DFT results

glassy indium hafnium tin oxide (Hf/(In+Hf+Sn) = 0.21, Sn/(In+Hf+Sn) = 0.05) by r2SCAN+rVV10 (remark: a learned potential made the glass) -> vibrational entropy (300 K) 2.67 k_B per atom, zero-point energy per atom 61.6 meV/atom
amorphous Hf91Sc9 oxynitride with 29% N by r2SCAN+rVV10 (remark: a learned potential made the glass) -> vibrational entropy (300 K) 2.45 k_B per atom, zero-point energy per atom 67.7 meV/atom
glassy Te-Ge-Sb (29 at.% Ge and 20 at.% Sb, balance Te) by r2SCAN+rVV10 (remark: a learned potential made the glass) -> vibrational entropy (300 K) 5.68 k_B per atom, zero-point energy per atom 19.5 meV/atom
melt-quenched amorphous Fe-B (29 at.% B, balance Fe) by r²SCAN (remark: a learned potential made the glass) -> vibrational entropy (300 K) 2.71 k_B per atom, zero-point energy per atom 55.1 meV/atom